Simulation summary

We ran r²SCAN+rVV10 shifted to the HSE06 gap on C<sub>10</sub>H<sub>3</sub>Cl<sub>6</sub>NO [P2<sub>1</sub>, no. 4] and found that its n<sub>∞</sub> is 1.79, its electronic part of the relative permittivity (ε<sub>el</sub>) is 3.21, its n at 589 nm is 1.84, its birefringence in the long-wavelength limit is 0.252, its 589 nm birefringence is 0.281 and its Abbe no. is 24.
When KAl<sub>2</sub>Br<sub>8</sub> [P-1, no. 2] is calculated with r²SCAN+rVV10 shifted to the HSE06 gap, the n<sub>∞</sub> is 1.85, the electronic part of the relative permittivity (ε<sub>el</sub>) is 3.42, the n at 589 nm is 1.80, the birefringence in the long-wavelength limit is 0.306, the 589 nm birefringence is 0.247 and the direct-transition absorption onset at α = 1 × 10⁴ cm⁻¹ is 1.65 eV.
When C<sub>13</sub>H<sub>21</sub>BrMgO [P-1, no. 2] is calculated with r²SCAN+rVV10 shifted to the HSE06 gap, the n<sub>∞</sub> is 1.67, the electronic part of the relative permittivity (ε<sub>el</sub>) is 2.79, the n at 589 nm is 1.70, the birefringence in the long-wavelength limit is 0.168, the 589 nm birefringence is 0.191 and the Abbe no. is 31.
When Li<sub>2</sub>AgVS<sub>4</sub> [P-42m, no. 111] is calculated with r²SCAN+rVV10 shifted to the HSE06 gap, the n<sub>∞</sub> is 2.15, the electronic part of the relative permittivity (ε<sub>el</sub>) is 4.63, the n at 589 nm is 2.33, the birefringence in the long-wavelength limit is 0.116, the 589 nm birefringence is 0.123 and the direct-transition absorption onset at α = 1 × 10⁴ cm⁻¹ is 2.81 eV.